First-principles data

CsGaF₄ [P4/mmm] was studied in r²SCAN+D4, where its mean electronic relative permittivity equals 2.272, its long-wavelength refractive index (mean over directions) equals 1.507 and its birefringence (extraordinary less ordinary index) equals -0.014.

Within PBEsol, CsAuTe [Cmcm] is found to have a mean electronic relative permittivity of 5.084 and a long-wavelength refractive index (mean over directions) of 2.255.

Ag₂ZnCl₄ [I-4] was studied in r2SCAN, where its mean electronic relative permittivity equals 3.230, its long-wavelength refractive index (mean over directions) equals 1.797 and its birefringence (extraordinary less ordinary index) equals -0.034.

Ga₃AlP₂As₂ [P3m1] (+1.6% uniaxial strain along [1-100]) was studied in PBEsol (remark: doubtful), where its mean electronic relative permittivity equals 11.06 and its long-wavelength refractive index (mean over directions) equals 3.325.

Within BLYP, GaAsO₄ (gallium(III) arsenate) [Cmmm] (remark: doubtful) is found to have a mean electronic relative permittivity of 4.405 and a long-wavelength refractive index (mean over directions) of 2.099.

Within LDA, HgMg₃Te₂Se₂ [Cmm2] (remark: doubtful) is found to have a mean electronic relative permittivity of 7.079 and a long-wavelength refractive index (mean over directions) of 2.661.

ordered Hf₀.₅Ti₀.₅O₂ [P-42₁m] (+0.8% biaxial strain in the (001) plane) was studied in PBEsol, where its mean electronic relative permittivity equals 6.124, its long-wavelength refractive index (mean over directions) equals 2.475 and its birefringence (extraordinary less ordinary index) equals 0.152. Experiment gives Hf0.5Ti0.5O2 (orthorhombic, Pbcn) a refractive index of 2.2 (film, at 550 nm, annealed, XPS Hf:Ti 0.38:0.62).

Within PBEsol, CdZn₄S₃Te₂ [Imm2] (remark: doubtful) is found to have a mean electronic relative permittivity of 7.600 and a long-wavelength refractive index (mean over directions) of 2.757.

Within N12, Ag₂ScF₅ [Immm] (at 1.5 GPa) is found to have a mean electronic relative permittivity of 2.863 and a long-wavelength refractive index (mean over directions) of 1.692.

Ag₂ZnF₄ [I-4] was studied in PBEsol (remark: doubtful), where its mean electronic relative permittivity equals 2.511 and its long-wavelength refractive index (mean over directions) equals 1.585.

Within r2SCAN, GaAl3BP5 [R3m] (+2% biaxial strain in the (0001) plane, other dimensions held) (remark: doubtful) is found to have a mean electronic relative permittivity of 8.571 and a long-wavelength refractive index (mean over directions) of 2.928.

YAgSn2S4 [P2/m] (-2% uniaxial strain along [001]) was studied in PBEsol (remark: doubtful), where its mean electronic relative permittivity equals 13.54 and its long-wavelength refractive index (mean over directions) equals 3.680.

KInH₂ [Cmcm] was studied in PBEsol (remark: doubtful), where its mean electronic relative permittivity equals 6.148 and its long-wavelength refractive index (mean over directions) equals 2.479.

Within PBEsol, Na2Li2Cl3Br [P4/mmm] is found to have a mean electronic relative permittivity of 2.873, a long-wavelength refractive index (mean over directions) of 1.695 and a birefringence (extraordinary less ordinary index) of -0.001.

Cs3RbAuI2Cl [Pm] was studied in AK13, where its mean electronic relative permittivity equals 2.481 and its long-wavelength refractive index (mean over directions) equals 1.575.

Within r2SCAN, Sr₂BiTaO₆ [R-3] is found to have a mean electronic relative permittivity of 4.989, a long-wavelength refractive index (mean over directions) of 2.234 and a birefringence (extraordinary less ordinary index) of -0.036.